Calculations on the Y-Sc-Au compound YSc2Au6 (Immm) (gap: HSE06, wavelength: 273, period: 110, width: 33, height: 165) with Meep, on r2SCAN yield a wire-grid PER at 273 nm of 36.8 dB and a WGP transmittance at 273 nm of 43 %.